Calculated properties

[HSE06+SOC] CdS0.5625Se0.25Te0.1875/CdS0.8125Te0.1875 on CdS0.8125Te0.1875(001): electron barrier from the first layer into the second = 0.0214 eV, hole barrier from the first layer into the second = 0.0465 eV, theoretical first layer's gap = 1.47 eV, theoretical second layer's gap = 1.53 eV
[HSE06+SOC] junction between Al0.9375Ga0.0625As0.375Sb0.625 and GaSb (substrate: Al0.125Ga0.875Sb(001)): electron barrier from the first layer into the second = -0.177 eV, hole barrier from the first layer into the second = -0.538 eV, theoretical first layer's gap = 1.294 eV, theoretical second layer's gap = 0.579 eV
[HSE06+SOC] junction between MgTe0.25S0.75 and Zn0.625Hg0.375Se (substrate: Zn0.625Hg0.375Se(001)): electron barrier from the first layer into the second = -1.469 eV, hole barrier from the first layer into the second = -0.507 eV, theoretical first layer's gap = 3.109 eV, theoretical second layer's gap = 1.133 eV
[a dielectric-dependent hybrid+SOC] junction between β-Ga1.5Al0.5O3 and β-In0.25Al0.75GaO3 (substrate: β-Ga2O3(010)): electron barrier from the first layer into the second = 0.0482 eV, theoretical first layer's gap = 5.44 eV, theoretical second layer's gap = 5.54 eV